Simulation summary

Crystal; Symmetry; System; Method; Remark; Result
OsRb₂CsCl₈; #10; -; r2SCAN+rVV10; -; Os-site μ_spin magnitude (incl. SOC) 1.52 Bohr magnetons
Zn₃Cu₃Rh₂; #47; -; r2SCAN; -; "unscreened plasma energy of the conduction electrons 5.32 eV; smallest principal Drude plasma energy ħω_p 5.01 eV; first (lowest) plasmon energy 13.85 eV; −Re(ε)/Im(ε) at a wavelength of 633 nm 0.09; opaque-surface solar absorptance α_sol 41 %; light transmittance τ_v of a 10 nm layer 23 %"
Hf0.975Si0.025O2; P21/c; random alloy; HSE06; -; conduction band edge near k = (0.45, 0, 0.13) relative to the VBM 5.70 eV
AlCaSiH; #156; -; r2SCAN; -; "conduction-band density-of-states effective mass 1.5 m_0; effective DOS N_c (T = 300 K) 4.4e+19 per cm³; energy separation to the next conduction band 1.32 eV; m_h 0.44 m_0; hole density-of-states effective mass 0.42 m_0; N_v at room temperature 6.9e+18 per cm³"
GaInO₃; #36; -1.5% [100] uniaxial strain; r2SCAN+D3(BJ); without LO-TO splitting; highest phonon wavenumber at q = 0 (without LO–TO splitting) 733 1/cm
P6₃/mcm Ti₅Si₃(101̄0)/I4̄ Ti₃Ge(110) interface; -; -; r2SCAN+rVV10; -; "W_sep 3.87 J m⁻²; shortest interatomic distance across the interface 2.55 angstrom; contact potential difference V_CPD 0.08 eV"
zinc-blende beryllium monoxide; -; conduction electrons; r2SCAN+SOC; -; "Seebeck coefficient (1e+18 cm⁻³ doping, 600 K) -586 μV K⁻¹; Seebeck coefficient (1e+19 cm⁻³ doping, 600 K) -388 μV K⁻¹; Seebeck coefficient (1e+20 cm⁻³ doping, 600 K) -199 μV K⁻¹; Seebeck coefficient (1e+21 cm⁻³ doping, 600 K) -61 μV K⁻¹"
Ru₄VSc₃; #123; -; r2SCAN; -; "Sc 3d PDOS at E_F (states/eV/Sc atom) 0.27; V 3d PDOS at E_F (states/eV/V atom) 0.37; Ru 4d PDOS at E_F (states/eV/Ru atom) 0.30"
CaTaF₇ (calcium heptafluorotantalate); #11; -; r2SCAN; -; "hole Fröhlich coupling constant 11.4; mean polar LO phonon energy 50 meV"
La2Zr2O5Te2; I4/mmm; (101) surface, 12.2 Å film; HSE06; -; E_vac − E_CBM 1.98 eV
FeP₂O₇; #2; -; r2SCAN+U; -; "3d-projected electron count per Fe site in the occupied bands 5.6; VBM-referenced center of mass of the occupied Fe 3d partial DOS -5.93 eV; 3p-projected electron count per P site in the occupied bands 1.0; VBM-referenced center of mass of the occupied P 3p partial DOS -5.46 eV; 2p-projected electron count per O site in the occupied bands 5.0; VBM-referenced center of mass of the occupied O 2p partial DOS -3.13 eV"
Li₂TeF₆; #163; -; HSE06; -; calculated E_g 4.89 eV
CeLa₂Tl₃Te₆; #12; -; r2SCAN+rVV10; -; enthalpy of formation -1.29 eV atom⁻¹
SrCu₂Te₂O₆Cl₂; #4; -; r2SCAN; -; enthalpy of formation -1.41 eV atom⁻¹
CuLi₄I₅; #160; -; r2SCAN+rVV10; -; "E_above_hull 17 meV atom⁻¹; energy of cohesion 2.90 eV atom⁻¹; theoretical density 3.94 g cm⁻³; heat of formation with spin-orbit effects included -1.099 eV atom⁻¹"
monoclinic HfO2; P21/c; -; r2SCAN; -; "electron eff. mass (12° off the (100) normal) 1.1 m_0; effective mass of electrons along the crystallographic b axis 1.3 m_0; m_e* at 12° from c 5.2 m_0"
La2NiAuN; P4/mmm; -; r2SCAN; -; "La 5d PDOS at E_F (states/eV/La atom) 0.79; La 4f PDOS at E_F (states/eV/La atom) 0.12; Ni 3d PDOS at E_F (states/eV/Ni atom) 0.98; Au 5d PDOS at E_F (states/eV/Au atom) 0.074; N 2p PDOS at E_F (states/eV/N atom) 0.26"
Ra2CoNi4Ge4; C2/m; -; r2SCAN; -; calculated E_g 0.00 eV
PtY₃O; #63; -; r2SCAN; -; density of states at the Fermi level 0.67 per eV per atom
ZnAg₂SiS₂TeSe; #8; -; HSE06; -; enthalpy of formation -0.45 eV atom⁻¹
RhNiSr₂O₆; #14; -; r2SCAN+U; -; calculated E_g 0.61 eV
RbPuC₂O₆; #15; -; r2SCAN+U; -; "minimum C–O interatomic distance 1.27 angstrom; minimum Pu–O interatomic distance 2.38 angstrom; minimum Rb–O interatomic distance 2.93 angstrom"
T′-phase lanthanum copper oxide; -; biaxially strained by -2.25% in the (100) plane; PBEsol+DMFT; -; "largest lasting magnetic moment of any d shell in the paramagnetic regime 0.162 Bohr magnetons; largest instantaneous d-shell moment m_inst 0.737 Bohr magnetons; quasiparticle mass enhancement 1/Z 1.508"
TaBO₄ (tantalum orthoborate); #141; temperature: 300; Boltzmann equation in PET-MAD, on a structure that the potential relaxed and DFT didn't; -; "relative weight of the Wigner coherence term in κ_lat at room temperature (BTE with an ML interatomic potential) 1.16 %; four-phonon scattering fraction for heat-carrying phonons at room temperature (BTE, MLIP) 2.9 %; phonon MFP at 50% of cumulative κ_L at room temperature from the Boltzmann transport equation with an MLIP 178.5 nm; MLIP lattice thermal conductivity in the a direction at room temperature from the phonon BTE 37.57 W m-1 K-1; MLIP-based phonon thermal conductivity in the b direction at room temperature from Boltzmann transport theory 37.57 W m-1 K-1; κ_ph ∥ c (300 K, BTE, ML potential) 46.67 W m-1 K-1"